CuCo2Al3 in P4/mmm
functional: HISS
lowest optical phonon at the zone centre (negative if imaginary): 134.2 cm⁻¹

CsC2N2Br in R-3m
functional: WC
lowest optical phonon at the zone centre (negative if imaginary): -42.50 cm⁻¹

W3Mo in Immm
functional: r²SCAN
lowest optical phonon at the zone centre (negative if imaginary): 129.3 cm⁻¹

Cd5SSe2Te2 in R3m
functional: GGA-PBEsol
lowest optical phonon at the zone centre (negative if imaginary): 36.09 cm⁻¹

WTa2Mo3 in Cmm2
functional: EAM (force field)
lowest optical phonon at the zone centre (negative if imaginary): 56.33 cm⁻¹

Pb5S4Se in R3m, in the unit cell of Hg5S4Se
functional: r²SCAN
lowest optical phonon at the zone centre (negative if imaginary): -58.83 cm⁻¹

VWCuPt in Pmmm
functional: HSE12s
lowest optical phonon at the zone centre (negative if imaginary): 105.5 cm⁻¹

Al3ScN4 in P3m1, +0.5% isotropic strain within the (0001) plane
functional: r²SCAN
lowest optical phonon at the zone centre (negative if imaginary): 124.9 cm⁻¹
mean lattice thermal conductivity at 300 K: 92.28 W/(m K)
lattice thermal conductivity across the c axis at 300 K: 117.2 W/(m K)
lattice thermal conductivity along the c axis at 300 K: 42.45 W/(m K)
mean lattice thermal conductivity at 300 K with a single isotope of each element: 92.35 W/(m K)

AlSc3O6 in P-3m1
functional: SevenNet-l3i5 (machine-learned potential)
lowest optical phonon at the zone centre (negative if imaginary): -95.49 cm⁻¹

InS in Pnnm, +1% biaxial strain in the (100) plane, other dimensions held
functional: r²SCAN
lowest optical phonon at the zone centre (negative if imaginary): 42.79 cm⁻¹
mean electronic relative permittivity: 7.772
long-wavelength refractive index (mean over directions): 2.788

BiHfZn in P4/nmm
functional: r²SCAN
lowest optical phonon at the zone centre (negative if imaginary): 68.36 cm⁻¹

Ta2SnO6 in C2/c
functional: GGA-PBEsol
lowest optical phonon at the zone centre (negative if imaginary): 60.99 cm⁻¹

In2Zr2N in R-3m
functional: r²SCAN
lowest optical phonon at the zone centre (negative if imaginary): 55.93 cm⁻¹

BeCa2N2 in I4/mmm, in the unit cell of Sr2BeN2
functional: GGA-PBEsol
lowest optical phonon at the zone centre (negative if imaginary): 96.86 cm⁻¹

Al3GaIn3Sb7 in R3m
functional: PET-OMAD-S+D3(BJ) (machine-learned potential)
lowest optical phonon at the zone centre (negative if imaginary): 22.33 cm⁻¹

Si2CN4 in Aea2, +1.2% strain applied along the [100] axis
functional: HSE
lowest optical phonon at the zone centre (negative if imaginary): 105.6 cm⁻¹